{"formula": "Al6NiBa", "sg": "No. 123", "xc": "DFT (r2SCAN)", "volume [Å3/atom]": 19.8}
{"formula": "Ag2HgSnTeSe3", "sg": "Cm", "xc": "r2SCAN + SOC", "remark": "The undoped crystal's own electrons and holes change the coefficient by 10 μV/K or more up to 10¹⁹ per cm³ at 300 K, up to 10²⁰ at 600 K and up to 10²⁰ at 900 K, and the second set's often at heavier doping and lower temperature too. Those values, of which some even have their sign reversed, hang on the gap, and on giving electrons and holes the same relaxation time. r2SCAN can close a real gap. HSE06 gives these bands a gap of 0.23 eV", "σ/τ (no doping, third principal direction, T = 300 K) [×10¹⁸ per Ω m s]": 0.44, "σ/τ (no doping, third principal direction, T = 600 K) [×10¹⁸ per Ω m s]": 1.4, "σ/τ (no doping, third principal direction, T = 900 K) [×10¹⁸ per Ω m s]": 2.7}
{"formula": "CdZnGe2As4", "sg": "I-4", "xc": "r2SCAN + SOC", "remark": "The undoped crystal's own electrons and holes change the coefficient by 10 μV/K or more up to 10¹⁹ per cm³ at 600 K and up to 10¹⁹ at 900 K, and the second set's often at heavier doping and lower temperature too. Those values, of which some even have their sign reversed, hang on the gap, and on giving electrons and holes the same relaxation time. r2SCAN usually makes a gap too narrow. HSE06 gives these bands a gap of 0.69 eV", "intrinsic thermopower at 300 K with a scattering rate proportional to the density of states [μV K⁻¹]": -386, "intrinsic thermopower at 600 K with a scattering rate proportional to the density of states [μV K⁻¹]": -173, "intrinsic thermopower at 900 K with a scattering rate proportional to the density of states [μV K⁻¹]": -111}
{"formula": "LiNO3", "sg": "No. 167", "xc": "DFT (r2SCAN)", "magnitude of the N quadrupole coupling constant [MHz]": 0.209, "max. NQR freq. (N) [MHz]": 0.157, "oxygen electric field gradient (Vzz) [×10²¹ V/m²]": 21.7, "ηQ(O)": 0.84, "magnitude of the O quadrupole coupling constant [MHz]": 13.4, "max. NQR freq. (O) [MHz]": 3.64}
{"formula": "ErCu3O8Se2Cl francisite", "xc": "DFT (r2SCAN)", "remark": "4f levels left out; 4f moments left out", "dE_g/dP [meV/GPa]": -7.5, "calculated bandgap volume deformation potential αV [eV]": 0.73, "calculated dE_g^dir/d ln V [eV]": -1.24, "volume scaling exponent of the magnetic moment": 0.07, "incompressibility K [GPa]": 97.1}
{"formula": "YAg (100)/GaAs (100)", "xc": "r2SCAN+rVV10 with HSE06 band edges", "remark": "this method failed a lab check: a barrier's change between two metals on one substrate", "φBn [eV]": 0.81, "φBp [eV]": 0.50}
{"formula": "ZrLi2TeO6", "sg": "No. 146", "xc": "DFT (r2SCAN)", "shear modulus μ [GPa]": 97.3, "modulus of elasticity [GPa]": 235, "Poisson ratio": 0.21, "calculated density [g/cm³]": 5.10, "incompressibility K [GPa]": 133, "universal anisotropy index A^U": 0.52}
{"formula": "Al2Au2Li2Sr", "sg": "No. 166", "xc": "PET-OMat-S (machine-learned potential)", "formation energy per atom [eV per atom]": -0.48}
{"formula": "Mg3Co9Si16O39(CN)F9", "sg": "P1", "xc": "r2SCAN+U+rVV10", "remark": "the magnetic order is undecided", "site magnetic moment (max.) [μ_B]": 2.63, "magnetisation μ0M [T]": 0.27, "E(lowest non-FM order) − E(FM) [meV per magnetic atom]": -4}
{"formula": "NbBa5N5", "sg": "No. 57", "xc": "DFT (r2SCAN)", "hull distance [meV/atom]": 2, "E_coh per atom [eV per atom]": 4.67, "calculated density [g/cm³]": 5.77}
{"formula": "Ca4SiN4", "sg": "No. 14", "case": "Li_Ca center, site 4e at 0.35 0.65 0.23", "xc": "r2SCAN with HSE06 band edges", "ZPL energy for electron capture by the 0 charge state [eV]": 1.75, "Franck–Condon relaxation energy on electron trapping by the 0 charge state [eV]": 0.51, "mean energy of the phonons coupled to electron capture by a center of charge 0 [meV]": 60, "Huang–Rhys factor S (lower bound, electron capture, q = 0)": 8.5, "configuration-coordinate crossing-point barrier for electron capture by the 0 charge state [eV]": 0.74, "luminescence band maximum for radiative capture of an electron by the defect with charge 0 [eV]": 1.23}
{"formula": "Al2MnLi3O6", "sg": "No. 2", "xc": "r2SCAN+U", "magnetic moment [μ_B/atom]": 0.33}